Computed values

Na2NpF6 (Immm)
functional: r2SCAN meta-GGA
crystallographic density D_x: 5.37 g/cm^3
ΔE vs. competing phases: -43 meV/atom
cohesive energy (E_coh): 4.91 eV/atom

Sr2CrReO6 (I4/m)
functional: r²SCAN+rVV10
crystallographic density D_x: 7.17 g/cm^3
cohesive energy (E_coh): 5.94 eV/atom
electronic DOS g(E_F): 0.256 per eV per atom

LiNiBeSi (F-43m)
functional: r2SCAN meta-GGA
crystallographic density D_x: 4.23 g/cm^3
cohesive energy (E_coh): 4.01 eV/atom
electronic DOS g(E_F): 0.235 per eV per atom

LaPtBr (P4/nmm)
functional: r²SCAN+rVV10
crystallographic density D_x: 9.13 g/cm^3
ΔE vs. competing phases: 50 meV/atom
cohesive energy (E_coh): 5.57 eV/atom
electronic DOS g(E_F): 0.33 per eV per atom

Mn2SiO5 (C2/c)
functional: r2SCAN meta-GGA
crystallographic density D_x: 4.05 g/cm^3
ΔE vs. competing phases: 57 meV/atom
cohesive energy (E_coh): 5.54 eV/atom

BaPdP (P2_13)
functional: r2SCAN meta-GGA
crystallographic density D_x: 6.35 g/cm^3
ΔE vs. competing phases: -80 meV/atom
cohesive energy (E_coh): 4.28 eV/atom
electronic DOS g(E_F): 0.31 per eV per atom

Os6GaB3 (P-6m2)
functional: r2SCAN meta-GGA
crystallographic density D_x: 17.41 g/cm^3
ΔE vs. competing phases: 92 meV/atom
cohesive energy (E_coh): 7.12 eV/atom
electronic DOS g(E_F): 0.39 per eV per atom

CsPt3 (P6_3/mmc)
functional: DFT (PBE)
crystallographic density D_x: 10.28 g/cm^3
cohesive energy (E_coh): 4.48 eV/atom
electronic DOS g(E_F): 1.14 per eV per atom